r²SCAN+rVV10 run on Ag2CaSiS4 [I-42m] finished: density = 4.13 g/cm³, energy above competing phases = 29 meV/atom, cohesive energy = 4.16 eV/atom
r2SCAN meta-GGA run on RhH [Fm-3m] finished: density = 10.63 g/cm³, energy above competing phases = 68 meV/atom, cohesive energy = 3.84 eV/atom, states at Fermi level = 0.50 per eV per atom